Calculated properties

DFT (r2SCAN) predicts that AlMn8NbHf2 [P3m1, trigonal] has an occupation n_3p per Al atom of 2.7 and a band center ε_3p − EF of occupied Al states of -3.17 eV. DFT (r2SCAN) predicts that Al2Ni2Ba [P4/nmm, tetragonal] has an occupation n_5p per Ba atom of 5.9, a band center ε_5p − EF of occupied Ba states of -13.28 eV, an occupation n_3d per Ni atom of 9.0, a band center ε_3d − EF of occupied Ni states of -1.82 eV, an occupation n_3p per Al atom of 2.4 and a band center ε_3p − EF of occupied Al states of -2.63 eV. DFT (r2SCAN) predicts that NiYC2 [Amm2, orthorhombic] has an occupation n_4d per Y atom of 2.0, a band center ε_4d − EF of occupied Y states of -4.05 eV, an occupation n_3d per Ni atom of 8.7, a band center ε_3d − EF of occupied Ni states of -2.90 eV, an occupation n_2p per C atom of 3.3 and a band center ε_2p − EF of occupied C states of -5.67 eV. DFT (r2SCAN) predicts that W5VNb4 [P4/mmm, tetragonal] has an occupation n_4d per Nb atom of 4.3, a band center ε_4d − EF of occupied Nb states of -2.16 eV, an occupation n_3d per V atom of 3.9, a band center ε_3d − EF of occupied V states of -1.51 eV, an occupation n_5d per W atom of 5.0 and a band center ε_5d − EF of occupied W states of -2.03 eV. DFT (r2SCAN) gives AuBaGe [P-6m2, hexagonal] an occupation n_5p per Ba atom of 6.0, a band center ε_5p − EF of occupied Ba states of -13.43 eV, an occupation n_5d per Au atom of 9.7, a band center ε_5d − EF of occupied Au states of -4.59 eV, an occupation n_4s per Ge atom of 1.7 and a band center ε_4s − EF of occupied Ge states of -7.96 eV. r2SCAN+rVV10 predicts that KAg2SbSe4 [I-42m] has an occupation n_5p per Sb atom of 2.6, an occupation n_4p per Se atom of 4.7 and a band center ε_4p − E_VBM of occupied Se states of -3.13 eV. DFT (r2SCAN) predicts that InNiCo2C [P4/mmm, tetragonal] has an occupation n_5p per In atom of 2.4, a band center ε_5p − EF of occupied In states of -4.15 eV, an occupation n_2p per C atom of 3.5 and a band center ε_2p − EF of occupied C states of -5.64 eV. r2SCAN+rVV10 gives C11H16ClN5O2 [Cc, monoclinic] an occupation n_2p per N atom of 3.5, a band center ε_2p − E_VBM of occupied N states of -4.16 eV, an occupation n_3p per Cl atom of 5.1 and a band center ε_3p − E_VBM of occupied Cl states of -3.35 eV. r2SCAN+U predicts that La3PuO8 [Cmcm] has an occupation n_5d per La atom of 1.1, a band center ε_5d − E_VBM of occupied La states of -2.09 eV, an occupation n_4f per La atom of 0.2, a band center ε_4f − E_VBM of occupied La states of -1.20 eV, an occupation n_6d per Pu atom of 1.6 and a band center ε_6d − E_VBM of occupied Pu states of -3.46 eV. r2SCAN+U+rVV10 gives C12H16I3KMnO15 [P1] an occupation n_3p per K atom of 6.0, a band center ε_3p − E_VBM of occupied K states of -12.48 eV, an occupation n_3d per Mn atom of 5.2, a band center ε_3d − E_VBM of occupied Mn states of -2.28 eV, an occupation n_1s per H atom of 0.5 and a band center ε_1s − E_VBM of occupied H states of -6.94 eV. r2SCAN+U+rVV10 gives CsBaCo2Br8 [P-1] an occupation n_5p per Cs atom of 6.0, a band center ε_5p − E_VBM of occupied Cs states of -6.75 eV, an occupation n_5p per Ba atom of 6.0, a band center ε_5p − E_VBM of occupied Ba states of -11.44 eV, an occupation n_3d per Co atom of 7.3 and a band center ε_3d − E_VBM of occupied Co states of -3.21 eV. DFT (r2SCAN) gives ZnCo3Zr4 [Pmm2, orthorhombic] an occupation n_4d per Zr atom of 3.2, a band center ε_4d − EF of occupied Zr states of -1.98 eV, an occupation n_3d per Co atom of 7.8, a band center ε_3d − EF of occupied Co states of -1.98 eV, an occupation n_3d per Zn atom of 9.9 and a band center ε_3d − EF of occupied Zn states of -7.44 eV.